DFT results

Ag2YBiS4 (space group No. 166)
functional: r2SCAN
cell volume (hexagonal axes, Z = 3): 523.7 Å³

NiCuAl2 (space group No. 65)
functional: r2SCAN
cell volume: 196.3 Å³
number of atoms in the cell: 16
volume per atom: 12.27 Å³

HfSc3Zn2Al6 (space group No. 160)
functional: PET-OMAD-S (machine-learned potential)
cell volume (hexagonal axes): 615.5 Å³
number of formula units Z: 3

LaY2BiTe2 (space group No. 12)
functional: r2SCAN
unit cell volume: 381.6 Å³
number of atoms in the cell: 12